Calculated properties

Formula  Space group  Case  Functional  Remark  Result
tetragonal TlCuO  I-4m2  temperature: 300  Boltzmann equation in r2SCAN+U  -  mean width of the phonons, as a share of their frequency, in r2SCAN+U at 300 K 8.4 %
cubic Mg2AlNbO6  Fm-3m  -  SOGGA  without LO-TO splitting  highest zone-center phonon frequency 948 cm⁻¹
tetragonal BaAu2Se2  I4_1/amd  holes in the valence band  r2SCAN+SOC  -  Seebeck coefficient at 300 K (doping 1e+18 per cm³) 560 μV/K; Seebeck coefficient at 300 K (doping 1e+19 per cm³) 363 μV/K; Seebeck coefficient at 300 K (doping 1e+20 per cm³) 180 μV/K; Seebeck coefficient at 300 K (doping 1e+21 per cm³) 50 μV/K
orthorhombic CsAlSiO4  Pna2_1  -  DFT (r2SCAN)  signs depend on the cell's orientation  electrons' part of the Pockels coefficient (r42) 0.18 pm/V; electrons' part of the Pockels coefficient (r23) 0.18 pm/V; electrons' part of the Pockels coefficient (r51) 0.01 pm/V; electrons' part of the Pockels coefficient (r33) -0.15 pm/V; electrons' part of the Pockels coefficient (r13) 0.01 pm/V